r2SCAN run on Ca7In10 in R-3m, rhombohedral finished: minimum In–In interatomic distance = 2.92 angstrom, nearest-neighbour bond length d(Ca–In) = 3.11 angstrom
HSE06 run on CaReF6 in R-3, rhombohedral, (11-20) plane strained biaxially by +2%, remaining dimensions unchanged finished: lowest Γ-point phonon frequency excluding acoustic modes (imaginary reported as negative) = 45.89 1/cm
HSE06 + spin-orbit coupling run on Ta2PdSe2S4 in C2/m, monoclinic finished: thermopower S (undoped, T = 300 K) = -21 μV K⁻¹, thermopower S (undoped, T = 600 K) = -13 μV K⁻¹, thermopower S (undoped, T = 900 K) = -6 μV K⁻¹
r2SCAN run on MgCo6Ge6 in P6/mmm, hexagonal finished: magnitude of the Co quadrupole coupling constant = 25.4 MHz, Co NQR frequency ν_NQR (highest line) = 5.22 MHz
r2SCAN run on cubic yttria in Ia-3, cubic, zirconium dopant on an yttrium site neighboring hydrogen at an interstitial site (Zr_Y–H_i) finished: metastable (+2/+1) defect level above the top of the valence band = 3.87 eV, metastable (+1/0) defect level above the top of the valence band = 0.90 eV
r2SCAN run on YRu4B4 in I4_1/acd, tetragonal, (101) facet, Ru termination above B and YB finished: workfunction = 4.15 eV
r2SCAN run on Sr2Ca6Mg in P-6m2, hexagonal finished: Mg-site Vzz = -0.73 ×10²¹ V/m², electric field gradient asymmetry η at the magnesium nucleus = 0.00, magnitude of the Mg quadrupole coupling constant = 3.50 MHz, Mg NQR frequency ν_NQR (highest line) = 1.05 MHz
r2SCAN run on LaY5Mg6 in Cmmm, orthorhombic finished: elastic constant C11 = 88.3 GPa, elastic constant C12 = 0.6 GPa, elastic constant C13 = 33.8 GPa, elastic constant C22 = 81.5 GPa, elastic constant C23 = 35.9 GPa, elastic constant C33 = 54.1 GPa
r²SCAN+U run on CuMgSi2O6 in C2/c, monoclinic finished: magnitude of the Mg quadrupole coupling constant = 17.4 MHz, Mg NQR frequency ν_NQR (highest line) = 5.23 MHz, Si-site Vzz = -3.73 ×10²¹ V/m², electric field gradient asymmetry η at the silicon nucleus = 0.43
r2SCAN run on Zr8Fe2Rh in C2/m finished: theoretical VBM–CBM gap = 0.00 eV
r²SCAN0 run on hcp osmium finished: B0 = 480 GPa [experiment: bulk modulus 400 GPa (hcp, approximate value)]
r2SCAN run on ZnGaAlSe4 in I-4, tetragonal, at T = 300 K finished: median mean free path of heat-carrying phonons = 120 nm, thermal-conductivity-weighted median phonon group velocity = 2.3 km s⁻¹, median τ of heat-carrying phonons = 46 ps
r²SCAN+rVV10 with HSE06 band edges run on beta-lead(II) oxide in Pbcm, orthorhombic, nitrogen dopant on an oxygen site (N_O) finished: number of unpaired spins in charge state +3 = 2, number of unpaired spins in charge state +1 = 0.00, number of unpaired spins in charge state 0 = 1, number of unpaired spins in charge state -1 = 0.00
r2SCAN run on Zn3MnSe4 in P-43m, cubic finished: me* (DOS) = 0.18 m0, conduction-band effective DOS at 300 K = 1.9e+18 per cm³, spacing of the two lowest conduction bands in the spin channel of the CBM = 0.47 eV, effective hole mass = 1.6 m0, hole DOS mass mdh = 4.3 m0, valence band effective density of states Nv at 300 K = 2.2e+20 per cm³
r²SCAN+U shifted to the HSE06 gap run on Mg2Mn3O7 in P-1, triclinic finished: theoretical absorption onset relative to the band gap = 0.16 eV, direct-transition absorption onset at α = 10 × 10⁴ cm⁻¹ = 2.51 eV, coefficient of direct absorption for 589 nm light = 0.00 per μm, ideal solar conversion efficiency of a 0.5 micron thick PV cell without phonon-assisted absorption = 14.1 %
r²SCAN+U shifted to the HSE06 gap run on Mg14ZnCoO16 in P4/mmm, tetragonal finished: direct-transition absorption onset at α = 1 × 10⁴ cm⁻¹ = 5.77 eV, theoretical absorption onset relative to the band gap = 1.10 eV, direct-transition absorption onset at α = 10 × 10⁴ cm⁻¹ = 6.19 eV, coefficient of direct absorption for 589 nm light = 0.00 per μm, ideal solar conversion efficiency of a 0.5 micron thick PV cell without phonon-assisted absorption = 0.0 %
r2SCAN run on t-sodium thiophosphate finished: Fröhlich coupling constant α for electrons = 2.91, electron polaron binding energy = 81 meV, m*_pol (electron) = 1.1 m0, αh = 3.98, hole polaron binding energy = 112 meV, h⁺ polaron eff. mass = 3.2 m0
r2SCAN run on ThH2Se in Pmmn, orthorhombic finished: me* (DOS) = 1.1 m0, conduction-band effective DOS at 300 K = 2.9e+19 per cm³, energy separation between the two lowest conduction bands = 0.39 eV, effective hole mass = 0.59 m0, hole DOS mass mdh = 1.1 m0, valence band effective density of states Nv at 300 K = 2.9e+19 per cm³
r2SCAN run on Zr3Ru2Si4 in C2/m finished: real part ε1 of the complex permittivity for 633 nm light = 3.5, optical dielectric constant (imaginary part, 633 nm) = 21
r2SCAN run on MgPt7As2 in I4/mmm, tetragonal finished: real part ε1 of the complex permittivity for 633 nm light = -2.8, optical dielectric constant (imaginary part, 633 nm) = 25
HSE06 run on CsInSi7Te12 in P1, triclinic finished: formation energy from the elements = -0.26 eV atom⁻¹
r2SCAN run on V3W3N4 in P4mm, tetragonal finished: DOS within ~0.2 eV of EF = 0.435 states/eV per atom
r2SCAN run on ZnNi4O8 in R-3m, rhombohedral, (0001) facet, half a plane of Zn termination above 4 O finished: surface energy = 0.92 J m⁻²
r2SCAN run on Hf3MoC4 in R-3m finished: real part ε1 of the complex permittivity for 633 nm light = 0.18, optical dielectric constant (imaginary part, 633 nm) = 15
r²SCAN+rVV10 run on Ho2Sb5 in P2_1/m, monoclinic finished: Drude plasma energy ħΩ_p = 1.88 eV, root mean square (RMS) electron velocity on the Fermi surface = 3.76 ×10⁵ m/s, ρ0λ product = 60.8 ×10⁻¹⁶ Ω m², ħω_p,min = 0.94 eV, maximum plasma energy ħω_p = 2.34 eV, resistivity × MFP along the best axis = 43.4 ×10⁻¹⁶ Ω m²
PET-MAD-S 1.6 (machine-learned potential) run on CaMg2AsBi in P3m1, trigonal finished: lowest Γ-point phonon frequency excluding acoustic modes (imaginary reported as negative) = 85.86 1/cm, direction-averaged lattice contribution to the thermal conductivity at 300 K = 2.937 W m⁻¹ K⁻¹, basal-plane (⊥ c) lattice thermal conductivity at T = 300 K = 3.065 W m⁻¹ K⁻¹, phonon thermal conductivity along the c-axis at 300 K = 2.682 W m⁻¹ K⁻¹, directionally averaged lattice thermal conductivity at 300 K without isotope scattering = 2.951 W m⁻¹ K⁻¹
r2SCAN run on V2Si in Pnma, orthorhombic finished: V 3d PDOS at EF (states/eV/V atom) = 0.67, Si 3p PDOS at EF (states/eV/Si atom) = 0.086
r2SCAN run on Pd8Sn2Sb in Immm, orthorhombic, Sn-119 Moessbauer spectrometry finished: Sn isomer shift relative to CaSnO3 or SnO2 = 1.54 mm/s, ΔEQ(Sn) = 0.27 mm/s, Sn-site Vzz = -3.14 ×10²¹ V/m², electric field gradient asymmetry η at the tin nucleus = 0.54
r²SCAN + spin-orbit coupling run on AuSbO3 in C2/m, monoclinic (remark: The undoped crystal's own electrons and holes change the coefficient by 10 μV/K or more up to 10²⁰ per cm³ at 300 K, up to 10²⁰ at 600 K and up to 10²¹ at 900 K, and the second set's often at heavier doping and lower temperature too. Those values, of which some even have their sign reversed, hang on the overlap, and on giving electrons and holes the same relaxation time. r2SCAN can close a real gap. HSE06 gives these bands a gap of 0.44 eV) finished: intrinsic conductivity normalised by the scattering time τ along the axis of highest σ at 300 K = 5.3 ×10¹⁸ per Ω m s, intrinsic conductivity normalised by the scattering time τ along the axis of highest σ at 600 K = 9.2 ×10¹⁸ per Ω m s, intrinsic conductivity normalised by the scattering time τ along the axis of highest σ at 900 K = 13 ×10¹⁸ per Ω m s, undoped σ/τ along the second-best conducting axis at 300 K = 3.9 ×10¹⁸ per Ω m s, undoped σ/τ along the second-best conducting axis at 600 K = 7.1 ×10¹⁸ per Ω m s, undoped σ/τ along the second-best conducting axis at 900 K = 10 ×10¹⁸ per Ω m s
r2SCAN run on Ba2Ti2Te5 in I4/mmm, tetragonal finished: ρ_calc = 5.71 g/cm^3, signed distance to the hull of all other phases (positive above) = 317 meV/atom, cohesive energy Ec = 3.86 eV atom⁻¹, DOS at EF = 0.17 per eV per atom
r2SCAN run on ordered MgMnSi0.75Ge0.25 in I4mm, tetragonal (remark: not the ground state; doubtful: the cells may be in different spin or electronic states, so their differences needn't come from the stated change) finished: V/N = 15.9 A^3/atom
vdW-DF-cx run on PbCl2-type ThS2 in Pnma finished: formation energy from the elements = -2.12 eV atom⁻¹ [experiment: formation enthalpy -626.3 kJ/mol (298 K)]